Calculated properties

NpNa5S5 (C2/m, no. 12), Np-237 Mossbauer data by DFT (r2SCAN) => Np isomer shift δ (vs. NpAl2) -19 mm/s
Np3UCs4Se8 (R-3m, no. 166), Np-237 Mossbauer data by r2SCAN+rVV10 => Np isomer shift δ (vs. NpAl2) 25 mm/s